DFT results

Cs2HfO3 (space group Cmcm), temperature: 300 by Boltzmann equation in PET-MAD, on a structure that the potential relaxed and DFT didn't -> off-diagonal fraction κ_OD/κ_L at 300 K (phonon Boltzmann transport, MLFF) 13 %, four-phonon scattering fraction for heat-carrying phonons at 300 K (BTE, MLIP) 20 %, thermal-conductivity-weighted median phonon mean free path at 300 K from the BTE with a machine-learning interatomic potential 3.3 nm
aluminum orthotantalate (space group C2/m), temperature: 300 by Boltzmann equation in PET-MAD, on a structure that the potential relaxed and DFT didn't -> off-diagonal fraction κ_OD/κ_L at 300 K (phonon Boltzmann transport, MLFF) 2 %, four-phonon scattering fraction for heat-carrying phonons at 300 K (BTE, MLIP) 3 %, thermal-conductivity-weighted median phonon mean free path at 300 K from the BTE with a machine-learning interatomic potential 72.3 nm
CaHgMgP2 (space group P3m1), temperature: 300, grain: 50 by Boltzmann equation in PET-MAD, on a structure that the potential relaxed and DFT didn't -> off-diagonal fraction κ_OD/κ_L at 300 K (phonon Boltzmann transport, MLFF) 5 %, four-phonon scattering fraction for heat-carrying phonons at 300 K (BTE, MLIP) 9 %, thermal-conductivity-weighted median phonon mean free path at 300 K from the BTE with a machine-learning interatomic potential 27.8 nm, orientationally averaged lattice thermal conductivity κ_lat with grain-boundary scattering (d = 50 nm, T = 300 K, ML potential, BTE) 1.37 W m⁻¹ K⁻¹
Ca3HgO4 (space group P-3m1), temperature: 300 by Boltzmann equation in PET-MAD, on a structure that the potential relaxed and DFT didn't -> off-diagonal fraction κ_OD/κ_L at 300 K (phonon Boltzmann transport, MLFF) 4 %, four-phonon scattering fraction for heat-carrying phonons at 300 K (BTE, MLIP) 5 %, thermal-conductivity-weighted median phonon mean free path at 300 K from the BTE with a machine-learning interatomic potential 20.7 nm
BrClLa2O2 (space group P4mm), temperature: 300 by Boltzmann equation in PET-MAD, on a structure that the potential relaxed and DFT didn't -> off-diagonal fraction κ_OD/κ_L at 300 K (phonon Boltzmann transport, MLFF) 2 %, four-phonon scattering fraction for heat-carrying phonons at 300 K (BTE, MLIP) 7 %, thermal-conductivity-weighted median phonon mean free path at 300 K from the BTE with a machine-learning interatomic potential 18.3 nm
PtB2S4 (space group I4/m), temperature: 300 by Boltzmann equation in PET-MAD, on a structure that the potential relaxed and DFT didn't -> off-diagonal fraction κ_OD/κ_L at 300 K (phonon Boltzmann transport, MLFF) 0.0 %, four-phonon scattering fraction for heat-carrying phonons at 300 K (BTE, MLIP) 4 %, thermal-conductivity-weighted median phonon mean free path at 300 K from the BTE with a machine-learning interatomic potential 211.9 nm
caesium uranate (space group I4/mmm), temperature: 300 by Boltzmann equation in PET-OMat, on a structure that the potential relaxed and DFT didn't -> off-diagonal fraction κ_OD/κ_L at 300 K (phonon Boltzmann transport, MLFF) 5 %, four-phonon scattering fraction for heat-carrying phonons at 300 K (BTE, MLIP) 11 %, thermal-conductivity-weighted median phonon mean free path at 300 K from the BTE with a machine-learning interatomic potential 11.6 nm
InK2Na3O4 (space group Pmc2_1), temperature: 300 by Boltzmann equation in PET-MAD, on a structure that the potential relaxed and DFT didn't -> off-diagonal fraction κ_OD/κ_L at 300 K (phonon Boltzmann transport, MLFF) 50 %, four-phonon scattering fraction for heat-carrying phonons at 300 K (BTE, MLIP) 18 %, thermal-conductivity-weighted median phonon mean free path at 300 K from the BTE with a machine-learning interatomic potential 6.6 nm
AlGeK (space group P-6m2), temperature: 300, grain: 50 by Boltzmann equation in PET-MAD, on a structure that the potential relaxed and DFT didn't -> off-diagonal fraction κ_OD/κ_L at 300 K (phonon Boltzmann transport, MLFF) 0.0 %, four-phonon scattering fraction for heat-carrying phonons at 300 K (BTE, MLIP) 16 %, thermal-conductivity-weighted median phonon mean free path at 300 K from the BTE with a machine-learning interatomic potential 37.9 nm, orientationally averaged lattice thermal conductivity κ_lat with grain-boundary scattering (d = 50 nm, T = 300 K, ML potential, BTE) 3.53 W m⁻¹ K⁻¹